First-principles data

Formula & Space group & System & Functional & Remark & Electron effective mass m* [mₑ] \\
\hline
CsK5P2 & P3m1 & on the lattice of RbK5P2 & DFT-r2SCAN & - & 0.20 \\
MgCa5Te5S & Cm & (100) biaxial strain, ε = +0.75% & DFT-r2SCAN & doubtful & 0.39 \\
PuRbGeTe3 & P21/m & - & r2SCAN+rVV10 & - & 1.60 \\
MoYbO4Cl & P-1 & - & DFT-r2SCAN & - & 44.00 \\
C4H8N2O2S & P-1 & - & rVV10 & doubtful & 3.49 \\
CdHg2ZnS4 & P3m1 & - & GAM & - & 0.10 \\
CdSrBaAsP & Cmc21 & - & r2SCAN+rVV10 & - & 0.22 \\
Rb3CsAg2Bi2 & Pm & - & DFT-PBEsol & - & 0.17 \\
FrK2Cu3P2 & R-3m & - & r2SCAN+rVV10 & - & 0.39 \\
ordered ZnAlSi0.5Ge0.5O4F & C2 & - & rev-vdW-DF2+U & - & 0.38 \\
Al2AgLiSe4 & I-42m & - & DFT-HSE06 & - & 0.22 \\
SnAlAsO6 & P-31c & - & DFT-r2SCAN & - & 0.29 \\